Simulation summary

## hexagonal germanium dioxide, Y$_{\mathrm{Ge}}$
PBE0 results
remark: Y_Ge can rearrange into a lower defect; the host may rearrange around Y_Ge(+1)
transition level above valence band (+1/0): 1.52 eV

## BaCuScTe$_2$Se (Cmcm, No. 63), N$_{\mathrm{Te}}$
HSE results
transition level above valence band (0/-1): 0.01 eV
transition level below conduction band (0/-1): 1.00 eV